YFeCrSi₂ [I4̄m2, tetragonal] by r²SCAN (remark: doubtful) -> unit cell volume (10 atoms) 158.4 Å³, volume per atom 15.84 Å³
Ba₂Pd [I4₁/amd, tetragonal] by r²SCAN -> unit cell volume (12 atoms) 552.7 Å³, volume per atom 46.06 Å³
InGaAl₂O₆ [Cm, monoclinic] by MACE-MPA-0 (machine-learned potential) (remark: doubtful: it relaxed to a cell whose proportions differ from the given one's by over 8%) -> unit cell volume 219.2 Å³, number of formula units Z 2
PrScSb [I4/mmm, tetragonal] by r²SCAN -> unit cell volume 342.3 Å³, number of formula units Z 4
silver gallium selenide (AgGaSe₂) [Ibam, orthorhombic] by MACE-MPA-0 (machine-learned potential) (remark: doubtful: it relaxed to a cell whose proportions differ from the given one's by over 8%) -> unit cell volume 433.3 Å³, number of formula units Z 4
ordered Ge₀.₅Si₀.₅O₂ [I4₁md, tetragonal] by rigid-ion Morse (force field) -> unit cell volume 213.5 Å³, number of atoms in the cell 24
Ba₂PdCu₂ [C2/m, monoclinic] by r²SCAN -> unit cell volume (20 atoms) 555.0 Å³, volume per atom 27.75 Å³
gray selenium by PET-MAD-S 1.6+D3(BJ) (machine-learned potential) -> unit cell volume 82.43 Å³, number of atoms in the cell 3
CuAu3Ge [P21/m] by r²SCAN -> unit cell volume 165.2 Å³, number of atoms in the cell 10, volume per atom 16.52 Å³
NaLi(N3)2 [P-1] by r2SCAN+rVV10 -> unit cell volume 95.52 Å³, number of formula units Z 1, volume per atom 11.94 Å³
TaNbO₅ [Pmn2₁, orthorhombic] by PBE -> unit cell volume (Z = 2) 199.1 Å³
KPbCoCl₅ [C2/c, monoclinic] by r2SCAN+U+rVV10 -> unit cell volume 960.6 Å³, number of formula units Z 4, volume per atom 30.02 Å³
c-zirconium(IV) nitride [I4̄3d, cubic] by LDA -> unit cell volume (28 atoms) 296.1 Å³, volume per atom 10.58 Å³
Ca2AsBr [P-6m2] by PBE -> unit cell volume 134.8 Å³, number of atoms in the cell 4, volume per atom 33.70 Å³
GaAl₄N₂As₃ [R3m, rhombohedral] by r²SCAN -> unit cell volume (hexagonal axes, Z = 3) 529.5 Å³
W₄Mo₂C₃Si₃ [P3m1, trigonal] by PBEsol -> unit cell volume 147.6 Å³, number of atoms in the cell 12
B1 aluminum nitride by r2SCAN+rVV10 -> unit cell volume (Z = 4) 65.45 Å³, volume per atom 8.181 Å³
Sc₄TiSe₃ [Cmmm, orthorhombic] by PBEsol (remark: not the ground state) -> unit cell volume 324.9 Å³, number of atoms in the cell 16
bcc tantalum by LDA -> unit cell volume (2 atoms) 34.38 Å³, volume per atom 17.19 Å³
delta-tungsten mononitride [P6̄m2, hexagonal] by PBE -> unit cell volume 20.75 Å³, number of atoms in the cell 2
Hf₄S₅TeSe₂ [Cm, monoclinic] by PET-MAD-S 1.6 (machine-learned potential) -> unit cell volume (24 atoms) 592.3 Å³
Lu₈Ge₃VO₂₀ [P1, triclinic] by r²SCAN -> unit cell volume 428.8 Å³, number of formula units Z 1
Heusler Ni₂MnGe [Fm3̄m, cubic] by r²SCAN -> unit cell volume (16 atoms) 191.8 Å³
Cs2Ag2Cu2TaVTe8 [P2] by r2SCAN+rVV10 -> unit cell volume 580.5 Å³, number of atoms in the cell 16, volume per atom 36.28 Å³